Calculated properties

According to vdW-DF2, C₃₀H₃₆Br₂N₂O₄ (space group P1̄) (remark: doubtful) has an electron effective mass m* of 5.36 m0.
According to HSE, BaSr2Mg3O6 (space group C2) (+3% shear strain between [100] and [010]) has an electron effective mass m* of 0.41 m0.
According to mTASK, CsLi₂As (space group Pmmn) has an electron effective mass m* of 0.46 m0.
At the SCAN level, RbAgS (space group P6₃/mmc) shows an electron effective mass m* of 0.13 m0.